MgSn5N4 (space group P-3m1) by r²SCAN+rVV10 -> conventional cell volume 160.5 Å³, number of formula units Z 1
Rb2MgCrF6 (space group Pmc21) by r²SCAN+U -> unit cell volume (Z = 2) 285.6 Å³
Cs8Ag3 (space group P-3m1) by DFT-r2SCAN -> conventional cell volume 984.1 Å³, number of atoms in the cell 11, volume per atom 89.46 Å³
CsZnBr3 (space group P63/mmc) by DFT-PBEsol -> cell volume V 308.0 Å³, number of formula units Z 2, volume per atom 30.80 Å³